Computed values

Q: What does r2SCAN+rVV10 give for C$_{10}$H$_{10}$Cl$_2$HgN$_6$O$_2$ (P$\bar{1}$, #2)?
A: The unit cell volume is 331.4 Å³ and the number of formula units Z is 1.

Task: estimate the r2SCAN result for PbRh$_2$BaSb (I4mm, #107).
Answer: conventional cell volume (10 atoms) 255.4 Å³

Task: estimate the r2SCAN result for Ti$_2$Zr$_3$TaN$_6$ (P$\bar{3}$m1, #164).
Answer: unit cell volume 131.5 Å³ and number of atoms in the cell 12

Task: estimate the EAM (force field) result for D022 Al$_3$Ta.
Answer: cell volume V (8 atoms) 134.7 Å³

Task: estimate the r2SCAN result for wurtzite SiGe (P6$_3$mc, #186).
Answer: volume of the unit cell 85.13 Å³ and number of atoms in the cell 4

Task: estimate the r2SCAN+rVV10 result for W3Se2S4 (P-62m).
Answer: unit-cell volume 187.7 Å³, number of atoms in the cell 9 and volume per atom 20.86 Å³

Task: estimate the PBEsol result for MnRuSn4 (I422).
Answer: unit cell volume 229.9 Å³, number of atoms in the cell 12 and volume per atom 19.16 Å³

Task: estimate the PET-MAD-S 1.6 (machine-learned potential) result for paraelectric CsH$_2$PO$_4$.
Answer: cell volume 232.4 Å³ and number of formula units Z 2

Q: What does PBEsol give for NiIr$_6$Ru (P4/mmm, #123)?
A: The cell volume V is 108.6 Å³, the number of atoms in the cell is 8 and the volume per atom is 13.57 Å³.

Task: estimate the r2SCAN+rVV10 result for Y$_2$CaGeO$_6$ (R$\bar{3}$, #148).
Answer: cell volume V (hexagonal axes, 30 atoms) 372.1 Å³

Task: estimate the PET-MAD-S 1.6 (machine-learned potential) result for SnSeTe (Pnma, #62).
Answer: unit cell volume 414.9 Å³, number of atoms in the cell 12 and volume per atom 34.58 Å³

Task: estimate the r2SCAN+U+rVV10 result for WMn$_2$O$_7$ (P2$_1$/c, #14).
Answer: volume of the unit cell 398.0 Å³, number of atoms in the cell 40 and volume per atom 9.950 Å³

Task: estimate the r2SCAN+rVV10 result for Rh$_3$Ca$_2$As (R$\bar{3}$m, #166).
Answer: cell volume V (hexagonal axes, Z = 3) 311.4 Å³

Q: What does PBEsol give for MnZnSSe (R3m, #160)?
A: The cell volume (hexagonal axes, 12 atoms) is 206.8 Å³.

Task: estimate the revPBE result for AlN (F-43m).
Answer: unit cell volume (Z = 4) 86.56 Å³

Task: estimate the PBEsol result for CuMnZr$_2$ (P4/mmm, #123).
Answer: unit cell volume (4 atoms) 64.72 Å³

Task: estimate the SCAN result for In (Im$\bar{3}$m, #229).
Answer: cell volume V 53.06 Å³, number of atoms in the cell 2 and volume per atom 26.53 Å³

Q: What does r2SCAN give for CrRh2Pd (P4/mmm)?
A: The conventional cell volume is 55.36 Å³ and the number of formula units Z is 1.

Q: What does PBEsol give for CrLiS$_2$ (P$\bar{3}$m1, #164) (remark: not the ground state)?
A: The volume of the conventional unit cell (Z = 1) is 60.86 Å³ and the volume per atom is 15.22 Å³.

Task: estimate the r2SCAN result for Cr$_3$VSeS$_5$ (P1, #1) (remark: not the ground state).
Answer: cell volume (Z = 1) 180.8 Å³ and volume per atom 18.08 Å³

Q: What does r2SCAN give for Ba2RuPbS6 (P4/mmm)?
A: The cell volume V (Z = 1) is 252.6 Å³.

Q: What does PBEsol give for Co$_2$NiSi$_6$ (P$\bar{3}$m1, #164)?
A: The unit cell volume is 113.3 Å³, the number of atoms in the cell is 9 and the volume per atom is 12.59 Å³.

Task: estimate the PBEsol result for half-Heusler ZnLiP.
Answer: volume of the unit cell 182.7 Å³ and number of formula units Z 4

Task: estimate the r2SCAN result for AgRbSe (P4/nmm, #129).
Answer: volume of the unit cell 169.6 Å³ and number of formula units Z 2

Task: estimate the r2SCAN result for TlCoWTa (I4/mmm, #139).
Answer: conventional cell volume (16 atoms) 282.2 Å³ and volume per atom 17.64 Å³

Task: estimate the r2SCAN result for VCuRb$_2$S$_4$ (Fddd, #70).
Answer: unit cell volume 1721 Å³ and number of atoms in the cell 64

Q: What does LDA give for Zn$_4$CuNi$_2$ (I4/mmm, #139)?
A: The volume of the conventional unit cell (14 atoms) is 176.2 Å³ and the volume per atom is 12.59 Å³.

Q: What does r2SCAN give for Pd$_3$ZrSc$_2$ (P4/mmm, #123)?
A: The unit-cell volume is 108.0 Å³ and the number of atoms in the cell is 6.

Task: estimate the PBEsol result for FeS (P4/nmm).
Answer: unit cell volume 63.92 Å³, number of formula units Z 2 and volume per atom 15.98 Å³

Q: What does PBEsol give for Ni$_2$Zr$_2$GeSb (I$\bar{4}$2d, #122)?
A: The unit cell volume (Z = 4) is 421.1 Å³.

Q: What does r2SCAN give for stannite Cu2HgGeS4 (I-42m)?
A: The volume of the conventional unit cell is 318.3 Å³ and the number of formula units Z is 2.

Q: What does PBE0+SOC give for Ag$_3$NO$_3$Se (R3c, #161)?
A: The unit-cell volume (hexagonal axes, 48 atoms) is 749.7 Å³ and the volume per atom is 15.62 Å³.